CdSb6S8I4 (#2), neutral native S interstitial, vs. pure elements, 38 atoms/cell; HSE06 (remark: doubtful: it includes the strain energy of another functional's geometry); formation energy E_f 0.97 eV
BaSbAs2 (#12), neutral H interstitial defect, vs. pure elements, 32 atoms/cell; PBEsol; formation energy E_f 0.71 eV
cubic ZrBaO3 (#221), neutral O-site vacancy, O-rich limit; r2SCAN; formation energy E_f 7.01 eV
CdCu2GeTe4 (#121), neutral Cu-site vacancy, Cu-rich limit; r2SCAN+rVV10; formation energy E_f 0.12 eV
Co6MgP4 (#187), neutral Mg-site vacancy, Mg-rich limit; r2SCAN; formation energy E_f 1.22 eV
TiSi (#65), neutral Si-site vacancy, 32-site supercell, μ_Ti at the Ti-rich limit; r2SCAN+rVV10; formation energy E_f 0.87 eV
Bi2InTe4 (#166), neutral Te-site vacancy (3-fold site), vs. pure elements, 28 atoms/cell; MACE-MPA-0 (machine-learned potential) (remark: doubtful: it includes the strain energy of another functional's geometry); formation energy E_f 1.29 eV
ordered CsFeSn0.125Si1.875O6 (#1), neutral O-site vacancy, O-rich limit; r2SCAN+U; formation energy E_f 2.73 eV
Ti3Pb2SrO9 (#6), neutral Ti-site vacancy (site 2 of 3), vs. pure elements, 30 atoms/cell; MS-B86bl (remark: doubtful: it includes the strain energy of another functional's geometry); formation energy E_f 11.67 eV
Mo3NbTi4C4 (#160), neutral antisite Ti on the Mo sublattice, vs. pure elements, 24 atoms/cell; PET-OMAD-S (machine-learned potential); formation energy E_f -0.78 eV
Ga2Zn2Pt2Mg (#166), neutral H interstitial defect, vs. pure elements, 28 atoms/cell; PBEsol; formation energy E_f 0.59 eV
Pb2GeBr6 (#162), neutral Ar interstitial defect, vs. pure elements, 27 atoms/cell; PET-OMAD-S (machine-learned potential) (remark: doubtful: it includes the strain energy of another functional's geometry); formation energy E_f 0.93 eV
Pd7MgSb2As2 (#12), neutral Pd-site vacancy (12-fold site), vs. pure elements, 48 atoms/cell; PET-OMAD-S (machine-learned potential); formation energy E_f 1.44 eV
Na3Ca3AlP4 (P63mc), neutral P-on-Al antisite, 44-atom cell, from the pure elements; LDA (remark: doubtful: it includes the strain energy of another functional's geometry); formation energy E_f 2.28 eV
alpha-Cu2As2O7, neutral O-site vacancy, O-rich limit; r2SCAN; formation energy E_f 1.92 eV
NiRh2ScB (#123), neutral Ni-site vacancy, vs. pure elements, 30 atoms/cell; r2SCAN; formation energy E_f 0.92 eV